According to r2SCAN with HSE06's shift, amorphous As49S22Sb16Se13 (remark: a learned potential made the glass) has a refractive index at 1550 nm of 3.299.
According to r2SCAN with HSE06's shift, amorphous Ag14Te86 (remark: a learned potential made the glass) has a refractive index at 1550 nm of 5.500.
At the r2SCAN with HSE06's shift level, amorphous Sb0.6Te0.4 (remark: a learned potential made the glass) shows a refractive index at 1550 nm of 5.549.
At the r2SCAN with HSE06's shift level, amorphous Ge50Se11Te39 (remark: a learned potential made the glass) shows a refractive index at 1550 nm of 4.555.